Calculated properties

According to HSE06+D3, CdIn2Se4 in P-42m has a cell volume V (Z = 1) of 193.3 Å³.

According to DFT (r2SCAN), SnInNb$_5$Ta in Pmm2, orthorhombic has a cell volume V of 149.4 Å³ and a number of formula units Z of 1.

According to DFT-PBEsol, CaBaSeTe in R3m, rhombohedral has a cell volume V (hexagonal axes) of 398.3 Å³ and a number of atoms in the cell of 12.

At the DFT-PBEsol level, In$_4$Ag$_3$CdLa$_4$Mg$_4$ in P-43m, cubic shows a cell volume V of 389.1 Å³ and a number of atoms in the cell of 16.

At the PET-OMAD-S (machine-learned potential) level, sphalerite-type CdTe shows a cell volume V of 274.1 Å³, a number of atoms in the cell of 8 and a volume per atom of 34.27 Å³.

According to optB88-vdW, TaNb6Pd in Pm-3 has a cell volume V of 145.1 Å³ and a number of atoms in the cell of 8.

According to r²SCAN+rVV10, SbScO$_3$ in R3m, rhombohedral has a cell volume V (hexagonal axes) of 219.7 Å³ and a number of atoms in the cell of 15.

At the DFT (r2SCAN) level, Au$_3$Ag$_5$ in Pmm2, orthorhombic shows a cell volume V of 139.2 Å³, a number of atoms in the cell of 8 and a volume per atom of 17.40 Å³.

At the DFT (r2SCAN) level, Zn$_2$MoTi$_3$ in P4/mmm, tetragonal shows a cell volume V (Z = 1) of 93.66 Å³.

According to r²SCAN+U, MnAs$_2$O$_6$ in P4$_2$/mnm, tetragonal has a cell volume V of 178.7 Å³, a number of atoms in the cell of 18 and a volume per atom of 9.930 Å³.

At the DFT-PBE level, CsAg3O2 in P-3m1 shows a cell volume V (6 atoms) of 166.4 Å³.

According to PET-OMat-S (machine-learned potential), Ba$_2$NH in R-3m, rhombohedral has a cell volume V (hexagonal axes) of 296.8 Å³ and a number of atoms in the cell of 12.

At the hybrid DFT (HSE06) level, Cs2Sn5Si3B16N16F24 in P1 shows a cell volume V of 1053 Å³ and a number of atoms in the cell of 66.

At the DFT-PBE level, PbEuS$_2$ in R-3m, rhombohedral shows a cell volume V (hexagonal axes, 12 atoms) of 317.7 Å³.

At the DFT (r2SCAN) level, Ir$_3$RhLa$_6$ in P2$_1$/m, monoclinic shows a cell volume V (20 atoms) of 575.0 Å³ and a volume per atom of 28.75 Å³.

At the DFT (r2SCAN) level, TaSc$_7$B$_{16}$ in P6/mmm, hexagonal shows a cell volume V (Z = 1) of 236.4 Å³.